Calculated properties

Crystal & Symmetry & System & Theory & Remark & Result \\
\hline
tetragonal TbSF & No. 129 & zirconium substitutional on terbium, in the growth environment that most promotes this defect & r2SCAN with HSE06 band edges & further charges may be stable & formation energy E$_f$ of the defect with charge +1 for a Fermi level at the top of the valence band -1.09 eV; formation energy E$_f$ of the defect with charge 0 for a Fermi level at the top of the valence band 0.98 eV \\
monoclinic ZrHfCa$_2$N$_4$ & No. 10 & - & r2SCAN with spin–orbit coupling & The undoped crystal's own electrons and holes change the coefficient by 10 μV/K or more up to 10¹⁸ per cm³ at 900 K, and the second set's often at heavier doping and lower temperature too. Those values hang on the gap, and on giving electrons and holes the same relaxation time. r2SCAN usually makes a gap too narrow. HSE06 gives these bands a gap of 1.37 eV & electrical conductivity per relaxation time σ/τ of the undoped material at 600 K 0.0024 ×10¹⁸ per Ω m s; electrical conductivity per relaxation time σ/τ of the undoped material at 900 K 0.065 ×10¹⁸ per Ω m s \\
orthorhombic CuBiAgO$_4$ & No. 74 & - & r²SCAN & - & minimum copper–oxygen bond distance d$_{min}$ 1.97 Å; minimum bismuth–oxygen bond distance d$_{min}$ 2.15 Å; minimum silver–oxygen bond distance d$_{min}$ 2.26 Å \\
rhombohedral KNbO3 & R3m & +2% biaxial strain in the (10-10) plane, other dimensions held & GGA-PBEsol & - & E$_{strain}$ 8.218 meV atom⁻¹; mean in-plane stress σ$_∥$ (positive = tensile) 5.142 GPa \\